Computed values

## MgAg2V2F14 (magnesium silver vanadium fluoride) (C2/m, No. 12)
PBE+U results
unit-cell volume: 515.3 Å³
number of atoms in the cell: 38

## Ge5Si2C (Cmm2)
r2SCAN results
unit-cell volume: 301.8 Å³
number of atoms in the cell: 16
volume per atom: 18.86 Å³